DFT results

As1 Ga1 In2 P2 in I-4m2
functional: DFT-PBEsol
m_e*: 0.04 mₑ

HfS2 in R-3m
functional: DFT-r2SCAN
m_e*: 0.64 mₑ

B1 Ga1 P2 in P3m1
functional: DFT (LDA)
remark: doubtful: the gap is so narrow that the bands may be inverted
m_e*: 0.32 mₑ

CsSnBrCl2 in P4/mbm
functional: r²SCAN+rVV10
m_e*: 0.17 mₑ

anatase TiO₂, under 2.5 GPa pressure
functional: DFT (LDA)
m_e*: 0.50 mₑ
expt.: TiO2 (anatase, I41/amd) at ambient pressure: electron mass 1 m_e (approximate)

Cl1 Lu1 O4 Y2 in P4/mmm, under 6 GPa pressure
functional: DFT-PBE
m_e*: 0.53 mₑ

Ge3 N4 in I-43d
functional: DFT-PBEsol
m_e*: 0.22 mₑ

O6 Sn1 Te1 Zn1 in P312
functional: DFT-r2SCAN
m_e*: 0.27 mₑ

PaNS in P4/nmm
functional: r²SCAN+D4
m_e*: 0.87 mₑ

rocksalt AgBr
functional: r²SCAN+rVV10
m_e*: 0.22 mₑ
expt.: electron mass 0.288 m_e (rocksalt, polaron mass, cyclotron resonance)

zincblende GaP, under 1 GPa pressure
functional: DFT-PBEsol
m_e*: 0.32 mₑ
expt.: GaP (F-43m) at ambient pressure: electron mass 0.34 m_e (300 K, optical)

La2 Pb1 S4 in I-42d
functional: DFT-r2SCAN
m_e*: 0.68 mₑ

layered hexagonal ScN
functional: DFT-PBEsol
m_e*: 0.33 mₑ

Ga1 In1 N3 Sc1 in P3m1
functional: DFT-PBE
m_e*: 0.37 mₑ

Na3 S3 Sb1 Se1 in R3m
functional: DFT-PBE
remark: doubtful
m_e*: 0.79 mₑ

In2 Se4 Zn1 in I-4
functional: DFT-PBEsol
m_e*: 0.10 mₑ

Li6GeBr8 in Fm-3m
functional: r²SCAN+rVV10
m_e*: 0.53 mₑ

ordered Sc₀.₅In₀.₅N in R-3m
functional: PW91
m_e*: 0.72 mₑ

CuAu-ordered Ga₀.₅Al₀.₅N, +1.6% isotropic strain within the (001) plane
functional: DFT-PBEsol
m_e*: 0.25 mₑ

H1 N1 Si2 Sr6 in R-3
functional: DFT-r2SCAN
m_e*: 0.34 mₑ

Hf1 O6 Sn1 Sr2 in P2₁/m
functional: DFT-r2SCAN
m_e*: 0.42 mₑ

rhombohedral SbI₃, two-dimensional (2D) nanosheet, layer number N = 1
functional: PBE+D3(BJ)
m_e*: 0.36 mₑ

rocksalt CaSe in Fm-3m, under 1.5 GPa pressure
functional: optB88-vdW
m_e*: 0.39 mₑ

Al1 Ga2 N3 in P3m1
functional: DFT-PBE
m_e*: 0.21 mₑ